DFT results

[DFT-r2SCAN] N8NbTi7 in Fm-3m, dilute Si impurity (remark: it replaces Nb): ΔH_sol at saturation = 1.77 eV, volume change of the host lattice = -5.6 Å³ per solute atom
[DFT-r2SCAN] ZrIr6Al5 in Cmmm: principal EFG component Vzz at the Zr site = -0.91 ×10²¹ V/m², asymmetry parameter η of the Zr EFG tensor = 0.38, modulus of the zirconium nuclear quadrupole coupling e²Qq/h = 3.86 MHz, highest ν_NQR(Zr) = 1.13 MHz
[DFT-r2SCAN] Ag3CaSc2 in P4/mmm: average volume per atom = 21.4 Å^3/atom
[r2SCAN, for one domain at 0 K] AgAlGeO4 in R3c: absolute value of the piezoelectric charge constant d33 along the c axis = 5.8 pC/N
[r2SCAN+rVV10 with HSE06 band edges] MgSe2Zn in I-42d, selenium monovacancy (VSe): trap level Et − Ev (0/2+) = 1.56 eV, trap depth Ec − Et (0/2+) = 1.50 eV, trap level Et − Ev (1-/0) = 2.86 eV, trap depth Ec − Et (1-/0) = 0.20 eV
[r2SCAN+rVV10] HfSiS(001)/BaS3(001) interface (remark: this method failed a lab check: work of separation): work of separation per unit area = 0.23 J m-2
[DFT-r2SCAN] NbRuSi in P-6m2, +1% equibiaxial strain in (10-10): lowest zone-center optical phonon frequency (negative if imaginary) = 125.0 cm^-1
[r2SCAN+U] CoFLiO4P in P-1: Néel temperature = 84 K, mean-field ordering temperature = 140 K, Weiss constant θ = -158 K, energy span of the magnon dispersion = 20 meV, maximum spin-wave velocity = 9.2 km/s, spin-wave velocity along the slowest direction = 2.7 km/s